Calculated properties

We ran r2SCAN meta-GGA on monoclinic Cu3Se2Br (space group Cc) and found that its nearest neighbours (Cu–Se) is 2.32 Å and its nearest neighbours (Cu–Br) is 2.49 Å.

We ran r2SCAN meta-GGA on tetragonal Cs2MgH4 (space group I4/mmm) and found that its nearest neighbours (Mg–H) is 1.94 Å and its nearest neighbours (Cs–H) is 3.04 Å.

When C4H6NO5Rh (space group P21/c) is calculated with r2SCAN+rVV10, the nearest neighbours (H–C) is 1.09 Å, the nearest neighbours (N–O) is 1.16 Å, the nearest neighbours (C–O) is 1.27 Å and the nearest neighbours (N–Rh) is 1.92 Å.

When orthorhombic Rb2LiSnAs2 (space group Ibam) is calculated with r2SCAN+rVV10, the nearest neighbours (Li–As) is 2.79 Å, the nearest neighbours (Sn–As) is 2.80 Å and the nearest neighbours (Rb–As) is 3.47 Å.

We ran r2SCAN meta-GGA on CaScOsO6 (space group P-31c) and found that its nearest neighbours (Os–O) is 1.88 Å, its nearest neighbours (Sc–O) is 2.09 Å and its nearest neighbours (Ca–O) is 2.37 Å.

When monoclinic CuAs2Te (space group C2/m) is calculated with r2SCAN meta-GGA, the nearest neighbours (As–As) is 2.49 Å, the nearest neighbours (Cu–As) is 2.51 Å and the nearest neighbours (Cu–Te) is 2.77 Å.

When orthorhombic NbAuGaAl (space group Pmmm) is calculated with r2SCAN meta-GGA, the nearest neighbours (Au–Al) is 2.77 Å and the nearest neighbours (Nb–Ga) is 2.77 Å.

We ran r2SCAN meta-GGA on monoclinic Li4OsTcO6 (space group C2) and found that its nearest neighbours (Li–O) is 1.98 Å, its nearest neighbours (Os–O) is 2.00 Å and its nearest neighbours (Tc–O) is 2.00 Å.

We ran r2SCAN+rVV10 on rhombohedral In3TeSe3 (space group R-3) and found that its nearest neighbours (In–Se) is 2.64 Å and its nearest neighbours (In–Te) is 3.08 Å.

When orthorhombic La3Rh2Pd2Ge4 (space group Immm) is calculated with r2SCAN meta-GGA, the nearest neighbours (Rh–Ge) is 2.45 Å, the nearest neighbours (Ge–Ge) is 2.51 Å, the nearest neighbours (Pd–Ge) is 2.51 Å and the nearest neighbours (La–Ge) is 3.24 Å.

When orthorhombic YFeC (space group Imma) is calculated with r2SCAN meta-GGA, the nearest neighbours (Fe–C) is 1.90 Å and the nearest neighbours (Y–C) is 2.47 Å.

We ran r2SCAN meta-GGA on monoclinic Ag5Br5F2 (space group C2/m) and found that its nearest neighbours (Ag–F) is 2.33 Å and its nearest neighbours (Ag–Br) is 2.63 Å.

We ran r2SCAN meta-GGA on LaAu2In4 (space group Pnma) and found that its nearest neighbours (Au–In) is 2.81 Å and its nearest neighbours (La–In) is 3.32 Å.

We ran r2SCAN meta-GGA on orthorhombic AgS (space group Cmcm) and found that its nearest neighbours (S–S) is 2.06 Å and its nearest neighbours (Ag–S) is 2.41 Å.

We ran r2SCAN+rVV10 on monoclinic LaPuNBr3 (space group C2/m) and found that its nearest neighbours (Pu–N) is 2.25 Å, its nearest neighbours (La–N) is 2.48 Å, its nearest neighbours (Pu–Br) is 2.99 Å and its nearest neighbours (La–Br) is 3.02 Å.

We ran r2SCAN meta-GGA on rhombohedral Li4Y3ThS8 (space group R-3m) and found that its nearest neighbours (Li–S) is 2.70 Å, its nearest neighbours (Y–S) is 2.75 Å and its nearest neighbours (Th–S) is 2.79 Å.